DFT results

Crystal, Space group, Functional, Result
Ba6SbB3S12, P21/c, optB86b-vdW, volume of the unit cell (88 atoms) 2210 Å³; volume per atom 25.11 Å³
Zr4Ag, I4/mmm, MEAM (force field), unit cell volume 220.5 Å³; number of atoms in the cell 10; volume per atom 22.05 Å³
InGaS2, P21/m, PBEsol, unit-cell volume 213.7 Å³; number of formula units Z 2
SrPd2Ge2, I4/mmm, r2SCAN, unit cell volume (Z = 2) 199.0 Å³